Computed values

Compound & Symmetry & System & Theory & Result \\
\hline
Rh$_2$CuAl$_8$ & C2/m & - & DFT (r2SCAN) & mean Bader atomic volume of rhodium 33.1 Å^3; mean Bader atomic volume of copper 20.2 Å^3; mean Bader atomic volume of aluminum 9.5 Å^3 \\
SrRuFeO$_6$ & P$\bar{3}$1c & -1.5% biaxial strain in the (0001) plane & hybrid DFT (HSE06) & calculated electronic band gap 1.81 eV \\